Calculated properties

crystal	symmetry	system	theory	remark	result
Pd3MnBa2Sb4	P-4m2	-	r²SCAN+rVV10	-	ρ_calc 7.69 g/cm³
PtFe2V3	P3m1	-	r2SCAN	doubtful	ρ_calc 9.439 g/cm³; avg. NN distance rNN 2.560 Å; a 2.756 Å; lattice constant c 12.29 Å; ⟨dNN⟩ (V site, 12-fold coordination) 2.668 Å
amorphous Hf57Si34Sc9 oxide	-	-	r²SCAN+rVV10	a learned potential made the glass	volumetric mass density 6.574 g/cm³; tensile modulus 114.093 GPa; mean number of nearest neighbours around a cation 5.488; average bond distance 1.984 Å; energy of formation ΔEf -3.446 eV atom⁻¹
HfReO8As	P2_1/m	-	r²SCAN+rVV10	-	ρ_calc 4.85 g/cm³; cohesive energy 5.84 eV atom⁻¹
NaPd2Te3	P-3m1	-	r2SCAN	-	ρ_calc 6.30 g/cm³; energy relative to the most stable decomposition products 16 meV atom⁻¹; cohesive energy 3.22 eV atom⁻¹; DOS(EF) 0.02 per eV per atom
PdTi6As2	P-62m	-	r2SCAN	-	ρ_calc 6.185 g/cm³; avg. NN distance rNN 2.607 Å; a 7.038 Å; lattice constant c 3.401 Å; ⟨dNN⟩ (Pd site, 6-fold coordination) 2.514 Å
Ca12V7WO32	P1	-	r2SCAN	-	ρ_calc 3.84 g/cm³; cohesive energy 6.05 eV atom⁻¹
BaMgIn2Ga2	P-3m1	-	r2SCAN	doubtful	ρ_calc 5.619 g/cm³
SnGeTeSe	Cm	-	r2SCAN	-	ρ_calc 5.82 g/cm³; energy relative to the most stable decomposition products 52 meV atom⁻¹; cohesive energy 3.19 eV atom⁻¹
amorphous W61Si17Zr13Ti9	-	-	r2SCAN	a learned potential made the glass	density d 13.3 g/cm³
TiO2–BaO glass (78 mol% TiO2, 22 mol% BaO)	-	-	r²SCAN+rVV10	a learned potential made the glass	volumetric mass density 4.341 g/cm³; tensile modulus 93.480 GPa; mean number of nearest neighbours around a cation 6.250; average bond distance 2.211 Å; energy of formation ΔEf -3.359 eV atom⁻¹
Fe12CsSi16O48	C2	-	r²SCAN+U+rVV10	-	ρ_calc 3.40 g/cm³; energy relative to the most stable decomposition products 31 meV atom⁻¹
W2Si	I4/mcm	-	r2SCAN	-	ρ_calc 15.20 g/cm³; energy relative to the most stable decomposition products 21 meV atom⁻¹; cohesive energy 7.00 eV atom⁻¹; DOS(EF) 0.54 per eV per atom
amorphous Fe80P9Ta6B5	-	-	r2SCAN	a learned potential made the glass	volumetric mass density 8.178 g/cm³; average atomic coordination 12.4; average bond distance 2.573 Å; energy of formation ΔEf -0.00670 eV atom⁻¹
Ga2Pt4Fe	Ibam	-	r2SCAN	-	ρ_calc 15.46 g/cm³; cohesive energy 5.17 eV atom⁻¹; DOS(EF) 0.397 per eV per atom
RhAgO3	R-3	-	r2SCAN	-	ρ_calc 7.03 g/cm³; energy relative to the most stable decomposition products 79 meV atom⁻¹; cohesive energy 3.91 eV atom⁻¹; DOS(EF) 0.56 per eV per atom
Sb34Se66 glass (at.%)	-	-	r²SCAN+rVV10	-	volumetric mass density 5.155 g/cm³; energy of formation ΔEf -0.138 eV atom⁻¹
Al2Ir3C	P4_132	ISPIN = 1	r2SCAN	-	ρ_calc 14.04 g/cm³; cohesive energy 6.16 eV atom⁻¹; DOS(EF) 0.307 per eV per atom
Al6CoNi3Pt2	Amm2	-	r2SCAN	-	ρ_calc 8.644 g/cm³; avg. NN distance rNN 2.506 Å; a 2.951 Å; b 5.809 Å; lattice constant c 17.64 Å; ⟨dNN⟩ (Co site, 14-fold coordination) 2.673 Å
Cu6Sr5O8	Im-3m	-	r2SCAN	-	ρ_calc 5.66 g/cm³; energy relative to the most stable decomposition products 107 meV atom⁻¹; cohesive energy 4.66 eV atom⁻¹
SrLaAgTe3	Cmcm	-	r²SCAN+rVV10	elastically unstable	ρ_calc 6.08 g/cm³
Zn2Co4Mn	Cmmm	-	r2SCAN	-	ρ_calc 8.02 g/cm³
V2RhBaO8	P-3	-	r2SCAN	-	ρ_calc 4.51 g/cm³
amorphous Zr69Ca19B7P5	-	-	r2SCAN	a learned potential made the glass; the alloy has partly unmixed	density d 4.96 g/cm³